Calculated properties

monoclinic Mg$_2$HfGa$_5$ in C2/m, No. 12, Sn$_\text{Ga}$ (next to 8 Ga and 4 Hf), 1 of 20 replaced
functional: DFT-PBEsol
remark: doubtful
substitution energy: 0.61 eV

triclinic C$_{24}$H$_{18}$Cl$_4$N$_2$O$_8$ in P-1, No. 2
functional: r2SCAN+rVV10 shifted to the HSE06 gap
refractive index for 589 nm light polarised at an angle of 47° to the a-axis: 1.67
refractive index for 589 nm light polarised at an angle of 23° to the b-axis: 2.06
refractive index at 589 nm at 23° to the c axis: 2.20

trigonal Cs$_6$Po$_2$O in P-3m1, No. 164
functional: r2SCAN+rVV10
electric field gradient V$_{zz}$ at Cs: -11.9 ×10²¹ V/m²
quadrupole asymmetry parameter for cesium: 0.91
Cs NQCC (absolute value): 0.984 MHz
highest NQR transition frequency for Cs: 0.192 MHz
electric field gradient V$_{zz}$ at Po: -2.06 ×10²¹ V/m²
quadrupole asymmetry parameter for polonium: 0.00

orthorhombic TaNi$_2$Cu in Pmmm, No. 47
functional: DFT-HSE06
remark: without LO-TO splitting
highest-frequency Γ mode without LO–TO splitting: 239 cm^-1

triclinic Sc$_3$TaMo$_4$O$_{20}$ in P-1, No. 2
functional: r2SCAN+U
density: 3.81 g/cm³
energy relative to competing phases: 153 meV per atom

cubic Ba$_{12}$Au$_6$Sn in Im-3, No. 204
functional: DFT-r2SCAN
cell volume per atom: 40.7 Å^3/atom

PbMnCl6 in R-3m
functional: r2SCAN+U+rVV10 shifted to the HSE06 gap
static index of refraction (electronic only): 2.32
optical permittivity ε$_{opt}$: 5.40
index of refraction n for 589 nm light: 2.89
static electronic birefringence: 0.256
Δn at 589 nm: 0.318
direct absorption onset at α = 1 μm⁻¹: 2.10 eV

cubic Sc$_6$Al$_2$CN in Fm-3m, No. 225
functional: PET-OMAD-S (machine-learned potential)
lowest zone-centre optic mode frequency (negative when imaginary): 97.76 cm^-1